Crystal, Space group, Method, Volume of the conventional unit cell (hexagonal axes) [Å³], Number of formula units Z
gadolinium carbide GdC₆, R3̄m, r²SCAN, 220.1, 3